Simulation summary

IrC6N6H3 (space group P-31m) was studied in PET-OMat-S (machine-learned potential), where its VRH shear modulus G equals 21.32 GPa, its E_VRH equals 56.03 GPa, its elastic constant C11 equals 69.14 GPa, its elastic constant C12 equals 27.49 GPa, its elastic constant C13 equals 66.61 GPa and its elastic constant C33 equals 114.0 GPa.
Within r²SCAN, YTa2Ru3 (space group P4/mmm) is found to have a ħω_p of 2.64 eV, an RMS Fermi velocity of 3.96 ×10⁵ m/s, a product of resistivity and mean free path of 33.7 ×10⁻¹⁶ Ω m², a lowest Drude plasma frequency of 1.46 eV, a maximum Drude plasma frequency of 3.06 eV and a figure of merit ρλ along the optimal transport axis of 24.9 ×10⁻¹⁶ Ω m².
Within HSE, CoTiI6 (space group C2/m) is found to have a calculated smallest direct gap of 1.64 eV and a calculated fundamental gap including spin–orbit effects of 1.46 eV.
Within HSE, SrPdZnGa2 (space group I-4m2) is found to have a calculated energy band gap of 0.00 eV.
O vacancy in Bi3NbO7 (space group P-1) (site 2i at 0.28 0.04 0.43, in the growth that favours it most) was studied in r2SCAN with HSE06 band edges (remark: further charges may be stable; By its imaginary polar vibration the perfect crystal would distort at 0 K, and these numbers are for the undistorted form), where its energy of formation for net charge +2 with the electron chemical potential at the VBM equals -3.35 eV, its energy of formation for net charge +1 with the electron chemical potential at the VBM equals -0.43 eV and its energy of formation for net charge 0 with the electron chemical potential at the VBM equals 2.05 eV.
Within r2SCAN+rVV10, Rb2(C6HO4Cl2)2(C6H2O4Cl2)·6H2O (space group P-1) is found to have a C24 of 2.5 GPa, a C25 of -0.4 GPa, a C26 of 2.3 GPa, a C34 of 0.7 GPa, a C35 of -0.7 GPa and a C36 of 1.3 GPa.
Ba2P2O5 (space group P4/mmm) (with the lattice vectors of Ba2V2O5) was studied in SCAN, where its N(E) within ~0.2 eV of EF equals 0.094 states/eV per atom.
Within r²SCAN, pyrite-type palladium pernitride is found to have a 400–700 nm absorption cross section per volume of a sphere in water in the small-particle limit of 19 μm²/μm³ and a 700–1350 nm absorption cross section per volume of a sphere in water in the small-particle limit of 3.5 μm²/μm³.
Within r²SCAN, Rh8Zn (space group I4/mmm) is found to have a principal component of the electric field gradient at the zinc site of 0.14 ×10²¹ V/m², a ηQ(Zn) of 0.00, an unsigned quadrupole coupling constant (QCC) of Zn of 0.416 MHz and a highest-frequency Zn NQR line of 0.125 MHz.
Within r2SCAN+rVV10, Cs2LaGaCl6 (space group Fm-3m) is found to have a formation energy per atom of -2.21 eV/atom.
Within r2SCAN+rVV10, ordered CGe0.5Si0.5 (space group R3m) (at a pressure of 8 GPa) is found to have an atomic volume of 11.2 Å3/atom.
Within r²SCAN, V_N^{×} in ordered Ga0.25Al0.75N (space group Cm) (Wyckoff 2a, (x, y, z) = (0.44, 0, 0.76), N-rich chemical potentials) is found to have an E_form of 5.19 eV.